Computed values

We ran r2SCAN with HSE06 band edges on Cl on O's site in Ba5Pt2O9 in P321 (site 6g at 0.18 0.49 0.03) and found that its zero-phonon line energy E_ZPL for capture of a hole by the defect with charge -1 is 1.90 eV.
We ran PBEsol on La2CdSi in Fm-3m and found that its resistivity ρ at 300 K is 55.6 μΩ cm.
When Ca2Fe2Si2N in C2/m is calculated with r²SCAN, the elastic stiffness constant C46 is 8.9 GPa.
When monoclinic Ti5TaC6 (131) in C2/m, monoclinic is calculated with r²SCAN, the workfunction is 4.17 eV.
We ran r²SCAN on RbKRuO4 in P21/m and found that its formation enthalpy is -1.45 eV atom⁻¹.
When tetragonal CrCoPt2 in P4/mmm, tetragonal is calculated with r²SCAN, the size of the Co NMR quadrupolar coupling C_Q is 20.5 MHz and the highest nuclear quadrupole resonance frequency of cobalt is 4.40 MHz.
We ran r²SCAN on Nb2V4Si3C3 in C2/c and found that its niobium electric field gradient (V_zz) is -2.11 ×10²¹ V/m², its asymmetry parameter of the electric field gradient at Nb is 0.40, its size of the Nb NMR quadrupolar coupling C_Q is 16.4 MHz and its highest nuclear quadrupole resonance frequency of niobium is 2.69 MHz.
We ran r²SCAN on Y2Zn2Al in Cmmm and found that its spectral extent of optical hyperbolicity is 0.00 eV and its average interband ε₂ between 800 and 2500 nm is 29.
We ran r²SCAN on CuAg4Zn5 in P4/mmm and found that its bulk modulus B_0 is 112 GPa.
We ran r²SCAN on Ca3Cr2Si3O12 garnet and found that its cell parameter a is 12.002 Å. Experimentally, Ca3Cr2Si3O12 (Ia-3d) has a = 11.999 Å (garnet, 299 K, X-ray diffraction).
We ran r²SCAN on monoclinic Eu2AmTaO6 in P2_1/c, monoclinic and found that its average partial charge on europium by Bader partitioning is 1.69 e, its average partial charge on americium by Bader partitioning is 1.87 e, its average partial charge on tantalum by Bader partitioning is 2.96 e and its average partial charge on oxygen by Bader partitioning is -1.37 e.
When Sn vacancy in Ba3SnP3 in P21/c is calculated with r2SCAN+rVV10 with HSE06 band edges (remark: further charges may be stable), the (+2/0) transition level above the valence band is 0.67 eV, the (+2/0) transition level below the conduction band is 0.71 eV, the (0/-3) transition level above the valence band is 0.80 eV, the (0/-3) transition level below the conduction band is 0.58 eV, the (-3/-4) transition level above the valence band is 0.88 eV and the (-3/-4) transition level below the conduction band is 0.49 eV.